{"formula": "Rb3Nb(O2)4", "sg": "I-42m", "case": "electrons", "xc": "HSE06 + spin-orbit coupling", "highest power factor over relaxation time (300 K) [×10¹⁰ W/(m K² s)]": 5.0, "highest power factor over relaxation time (600 K) [×10¹⁰ W/(m K² s)]": 7.7, "highest power factor over relaxation time (900 K) [×10¹⁰ W/(m K² s)]": 7.2}
{"formula": "As2 Ce1 Ho1 O2 Zn2", "sg": "P4mm", "xc": "HSE06", "remark": "4f levels left out", "theoretical least direct gap [eV]": 1.58}
{"formula": "Mg3 Se1 Te3 Zn1", "sg": "Cm", "xc": "vdW-DF-cx", "remark": "doubtful: it includes the strain energy of another functional's geometry", "energy of formation [eV/atom]": -0.80}
{"formula": "Al1 Ge3 Ni4 Sc2", "sg": "P-4m2", "xc": "r2SCAN", "electrons per atom (filled shells, Sc 3d)": 1.8, "band centre from the Fermi level (filled shells, Sc 3d) [eV]": -2.11, "electrons per atom (filled shells, Ni 3d)": 8.9, "band centre from the Fermi level (filled shells, Ni 3d) [eV]": -2.29, "electrons per atom (filled shells, Al 3p)": 2.3, "band centre from the Fermi level (filled shells, Al 3p) [eV]": -4.05}
{"formula": "HfTaNiP", "sg": "P21/m", "xc": "r2SCAN", "reflectance (450 nm) [%]": 45, "reflectance (550 nm) [%]": 44, "reflectance (633 nm) [%]": 48, "reflectance (650 nm) [%]": 49}
{"formula": "Al2 Ca3 O18 Se6", "sg": "R-3c", "xc": "r2SCAN", "mean Bader basin volume (Ca) [Å³]": 12.0, "mean Bader basin volume (Al) [Å³]": 3.2, "mean Bader basin volume (Se) [Å³]": 15.3, "mean Bader basin volume (O) [Å³]": 14.3}
{"formula": "Ru1 Ti3", "sg": "Fm-3m", "xc": "HSE06", "remark": "doubtful", "largest spin moment on one atom [μB]": 1.375}
{"formula": "Cu1 Ni6 Zn1", "sg": "P-6m2", "xc": "r2SCAN", "quadrupole coupling size (Zn) [MHz]": 0.129, "highest NQR line (Zn) [MHz]": 0.039}